Al₂Ag₂STe₃ (P1, triclinic) / SevenNet-0 (machine-learned potential) / volume of the conventional unit cell 231.1 Å³ / number of atoms in the cell 8 / volume per atom 28.89 Å³
Ti₄CoIr₃Ge₄ (titanium cobalt iridium germanide) (Pm, monoclinic) / hybrid DFT (HSE06) / unit-cell volume 176.4 Å³ / number of formula units Z 1
Ge₂SeTe (R-3m, rhombohedral) / PET-OMat-S (machine-learned potential) / cell volume V (hexagonal axes) 298.5 Å³ / number of formula units Z 3
germanium diselenide (Fdd2, orthorhombic) / MACE-MPA-0 (machine-learned potential) / unit cell volume (Z = 8) 691.3 Å³
Cu2CdSiS4 (Pmn21) / HSE06+D3 / volume of the conventional unit cell (16 atoms) 298.4 Å³
Ni₆Si₂B (P-62m, hexagonal) / DFT (r2SCAN) / cell volume (9 atoms) 90.00 Å³
Al₂ScCON (R-3m, rhombohedral) / DFT (r2SCAN) / conventional cell volume (hexagonal axes, 36 atoms) 400.3 Å³ / volume per atom 11.12 Å³
cadmium telluride / PBE+D3(BJ) / cell volume (Z = 4) 279.9 Å³
Sc₂MgGeO₆ (P-3m1, trigonal) / LDA+SOC / conventional cell volume 112.7 Å³ / number of formula units Z 1
NbZrSnSe₆ (niobium zirconium tin selenide) (R3, rhombohedral) / BEEF-vdW / unit-cell volume (hexagonal axes) 762.1 Å³ / number of atoms in the cell 27 / volume per atom 28.23 Å³
Rb₃TaSe₄ (rubidium tantalum selenide) (I-43m, cubic) / PET-OMat-S (machine-learned potential) / unit cell volume (Z = 2) 607.5 Å³
zinc chloride (P4₂/mnm, tetragonal) / MACE-MPA-0 (machine-learned potential) / volume of the conventional unit cell 137.5 Å³ / number of formula units Z 2 / volume per atom 22.92 Å³
Al-Pt compound Al₃Pt (Pm-3m, cubic) / DFT-LDA / unit cell volume 58.18 Å³ / number of atoms in the cell 4
La-Ni compound La₃Ni₂ (R-3, rhombohedral) / PET-OMat-S (machine-learned potential) / volume of the unit cell (hexagonal axes) 1149 Å³ / number of atoms in the cell 45
Ni-Cu-Al compound NiCuAl₃ (P3m1, trigonal) / DFT (r2SCAN) / unit cell volume (5 atoms) 69.93 Å³
Mg₂Cd₃S₅ (magnesium cadmium sulfide) (I-4m2, tetragonal) / hybrid DFT (HSE06) / unit cell volume 486.4 Å³ / number of formula units Z 2
Cs₂Pb₂O₃ (cesium lead oxide) (I2₁3, cubic) / hybrid DFT (HSE06) / unit cell volume (28 atoms) 773.5 Å³
brannerite-type zinc metavanadate (C2/m, monoclinic) / r2SCAN+U / volume of the unit cell (Z = 2) 200.2 Å³
BH₃Se (Pmc2₁, orthorhombic) / r2SCAN+rVV10 / unit cell volume 124.2 Å³ / number of atoms in the cell 10
Sn4PtS10 (C2/m) / r2SCAN+rVV10 / cell volume V (30 atoms) 669.2 Å³ / volume per atom 22.31 Å³
Sr-Li-Pt compound SrLi₂Pt (Cmcm, orthorhombic) / DFT-LDA / unit-cell volume 333.5 Å³ / number of atoms in the cell 16 / volume per atom 20.85 Å³
Zn4S3Te (Amm2) / Stillinger-Weber (force field) / unit cell volume (16 atoms) 355.5 Å³
CuAu-ordered Ga₂SbAs (P-4m2, tetragonal) / DFT-LDA / unit-cell volume (4 atoms) 99.85 Å³
Cu₂Sn₃S₇ (copper tin sulfide) (P6₃, hexagonal) / DFT (r2SCAN) / unit-cell volume 501.8 Å³ / number of atoms in the cell 24 / volume per atom 20.91 Å³
KBiSeTe (R3m) / DFT (PBEsol) / conventional cell volume (hexagonal axes, Z = 3) 393.2 Å³
RbNaCdF₆ (rubidium sodium cadmium fluoride) (P312, trigonal) / SCAN+rVV10 / volume of the unit cell 165.0 Å³ / number of formula units Z 1
Sc₃AlN₄ (scandium aluminum nitride) (P-43m, cubic) / SevenNet-0+D3(BJ) (machine-learned potential) / volume of the conventional unit cell 106.0 Å³ / number of atoms in the cell 8 / volume per atom 13.26 Å³
SnBa₂Si₂O₈ (P4bm, tetragonal) / DFT-LDA / cell volume V 378.6 Å³ / number of formula units Z 2
Nb4Al3 (I4/mmm) / DFT (r2SCAN) / cell volume (Z = 2) 243.4 Å³
PtHf₂S₅ (platinum hafnium sulfide) (Pm, monoclinic) / r2SCAN+rVV10 / unit cell volume 1713 Å³ / number of atoms in the cell 80
magnesium silicide (P-62m, hexagonal) / DFT (PBEsol) / volume of the unit cell 173.9 Å³ / number of atoms in the cell 9
B2 ruthenium aluminide / DFT (PBEsol) / unit cell volume 26.36 Å³ / number of formula units Z 1 / volume per atom 13.18 Å³